Computed values

formula, space group, method, mean on-site interatomic force constant (IFC) for Fe [N/m], mean on-site interatomic force constant (IFC) for Ga [N/m], mean on-site interatomic force constant (IFC) for Ge [N/m]
Fe6 Ga1 Ge1, "P4/mmm, #123", DFT (r2SCAN), 157, 162, 158